Simulation summary

[hybrid DFT (HSE06)] zinc-blende indium(III) phosphide, sodium interstitial migration, q=+1: migration barrier (in all three dimensions) = 0.91 eV
[DFT (r2SCAN)] LaPaN2Te in I4mm, #107, at 300 K: frequency below which heat is carried (50%) = 74 cm-1, frequency below which heat is carried (90%) = 406 cm-1
[hybrid DFT (HSE06)] KSb2Se4 in P-1: calculated least direct gap = 2.01 eV, calculated band gap with spin-orbit coupling = 1.60 eV, calculated least direct gap with spin-orbit coupling = 1.97 eV
[hybrid DFT (HSE06)] RaCaF4 in Cmc2_1, #36: calculated band gap = 8.25 eV
[DFT (r2SCAN)] CaMg9Pd3 in C2/m, #12: calculated band gap = 0.00 eV
[DFT (r2SCAN)] FeNi2S4 in C2/m, #12, on the lattice of FeV2S4 (remark: doubtful): bulk modulus = 81 GPa
[DFT-PBEsol] AgMg2Ga in R3m, #160: lowest optical phonon at the zone centre (negative if imaginary) = 63.74 cm⁻¹
[DFT (r2SCAN)] Rb2CdF4 in I4/mmm, +1.6% biaxial strain in the (001) plane: static dielectric constant = 13.8
[DFT (r2SCAN)] Co13Pt3 in P-6m2, #187: rms displacement at 298 K (Co, c) = 0.074 Å, rms displacement at 298 K (Co, perpendicular to c) = 0.078 Å, rms displacement at 298 K (Pt, c) = 0.070 Å, rms displacement at 298 K (Pt, perpendicular to c) = 0.063 Å
[r²SCAN+U] BiCuIrO5 in P-1, #2: resistivity times mean free path along worst axis = 66.9 ×10⁻¹⁶ Ω m²
[r²SCAN+U] trilayer nickelate Nd4Ni3O10 in P2_1/c, #14: electrons per atom (filled shells, Nd 5d) = 1.2, band centre from the Fermi level (filled shells, Nd 5d) = -3.63 eV, electrons per atom (filled shells, Ni 3d) = 8.1, band centre from the Fermi level (filled shells, Ni 3d) = -3.81 eV, electrons per atom (filled shells, O 2p) = 5.0, band centre from the Fermi level (filled shells, O 2p) = -3.22 eV
[DFT (r2SCAN)] Zn(HSO4)2 in P21/c: static dielectric constant = 5.9
[hybrid DFT (HSE06)] Na2In2ZrS6 in C2/m, #12: calculated least direct gap = 2.25 eV, calculated band gap with spin-orbit coupling = 2.19 eV
[r²SCAN+rVV10] Cs2LiSrCl5 in Cmc21: hole mass (along a) = 6.8 m_e, hole mass (along c) = 15 m_e
[DFT (r2SCAN)] YOS in Cmce, #64: hole mass (along b) = 0.42 m_e, hole mass (along c) = 0.42 m_e, hole mass (along a) = 9.4 m_e
[DFT (r2SCAN)] Ca4PdAg3 in Pmm2, #25: field gradient Vzz (Pd) = -4.40 ×10²¹ V/m², field gradient's asymmetry (Pd) = 0.49, quadrupole coupling size (Pd) = 70.2 MHz, highest NQR line (Pd) = 20.2 MHz
[r²SCAN+rVV10] CdAs2 in I4122, at 300 K: cubic forces at classical thermal displacements percent of harmonic = 17, four phonon percent of heat carrying phonons scattering = 12, tunnelling percent of conductivity = 3
[r²SCAN+rVV10] Ce2SeCl2F2 in R-3m: calculated least direct gap = 0.98 eV
[r²SCAN with HSE06 band edges] pyrochlore Y2Ge2O7 in Fd-3m, Fe on Y's site: zero phonon line (hole capture at charge -1) = 3.28 eV, relaxation energy (hole capture at charge -1) = 0.86 eV, mean phonon energy (hole capture at charge -1) = 66 meV, lower bound on the Huang Rhys factor (hole capture at charge -1) = 13.1, classical barrier to nonradiative capture (hole capture at charge -1) = 1.69 eV, emission peak if radiative (hole capture at charge -1) = 2.41 eV
[DFT (r2SCAN)] YSc2MgPd4 in R-3m: field gradient Vzz (Y) = 0.46 ×10²¹ V/m², field gradient's asymmetry (Y) = 0.00, field gradient Vzz (Sc) = 1.27 ×10²¹ V/m², field gradient's asymmetry (Sc) = 0.00, quadrupole coupling size (Sc) = 6.75 MHz, highest NQR line (Sc) = 1.45 MHz
[r²SCAN+rVV10] (110)-oriented Ba4TiP4 surface in P-43n, #218, top layer Ba (out of BaP), then P, Ba, Ba2TiP2, P, Ba, P, BaP, TiP, Ba, BaP and BaP and, on the other side, top layer Ba, then P, Ba, BaP, TiP, Ba, P (out of BaP) and BaP: mean surface energy = 0.86 J/m², empty surface states below conduction bottom = 0.30 eV, mean tensile surface stress averaged over directions = 0.1 N/m
[DFT (r2SCAN)] In0.5Ga0.5As/InP(001) heterojunction with an interfacial F interstitial, 0.72×10¹⁴ per cm²: segregation energy (from the interior of InP) = -0.16 eV, segregation energy (from the interior of In0.5Ga0.5As) = -0.25 eV
[DFT (r2SCAN)] Zr3Au4 in I4/mmm: elastic constant (C11) = 188 GPa, elastic constant (C12) = 136 GPa, elastic constant (C13) = 110 GPa, elastic constant (C33) = 241 GPa, elastic constant (C44) = 70.1 GPa, elastic constant (C66) = 95.0 GPa
[r²SCAN+rVV10] R-3 CaSnO3(0001) on P42/mnm TiO2(101): work of separation = 0.683 J/m², shortest distance across = 2.46 Å, interface dipole = -1.05 eV
[DFT (r2SCAN)] SrReO2N in Pmma, #51: mean Bader basin volume (Sr) = 15.5 Å³, mean Bader basin volume (Re) = 10.5 Å³, mean Bader basin volume (O) = 11.7 Å³, mean Bader basin volume (N) = 12.2 Å³
[r²SCAN+rVV10] HgZnTe2 in Pmn2_1, #31: mean on site force constant (Hg) = 68 N/m, mean on site force constant (Zn) = 79 N/m, mean on site force constant (Te) = 112 N/m
[r²SCAN+rVV10] P6_3/mmc MoTe2 (0001)/P3_121 Te (10-10): work of separation = 0.29 J/m², shortest distance across = 3.55 Å, interface dipole = -0.07 eV
[DFT-PBEsol] Ag2InGaSe2Te2 in C2, #5, +3% biaxial strain in the (001) plane: energy relative to the unstrained cell = 12.34 meV/atom, mean in-plane stress, positive in tension = 2.282 GPa
[DFT (r2SCAN)] Ni2RhGa in I-4m2, #119: electrons per atom (filled shells, Ni 3d) = 8.8, band centre from the Fermi level (filled shells, Ni 3d) = -2.13 eV, electrons per atom (filled shells, Rh 4d) = 8.4, band centre from the Fermi level (filled shells, Rh 4d) = -2.93 eV, electrons per atom (filled shells, Ga 4s) = 1.2, band centre from the Fermi level (filled shells, Ga 4s) = -7.60 eV
[r²SCAN with HSE06 band edges] Ba2Al2O5 in Imma, #74, point defect Cr_Al, site 4e at 0 0.25 0.07, in the growth that favours it most (remark: The perfect crystal gains by a distortion that a defect or a carrier set off in another calculation, so it is probably unstable at 0 K, and these numbers are for the undistorted form): formation energy with Fermi level at valence band top (charge -3) = 11.56 eV
[DFT (r2SCAN)] MgTiIr2 in Fm-3m: electron density of states mass = 1.0 m_e, effective density of conduction states at 300 K = 2.7e+19 per cm³, distance to the next conduction band = 0.00 eV, hole mass = 0.19 m_e, hole density of states mass = 0.84 m_e, effective density of valence states at 300 K = 1.9e+19 per cm³
[r²SCAN+rVV10] (10-14)-oriented Y2N surface in R-3m, #166: work function = 2.73 eV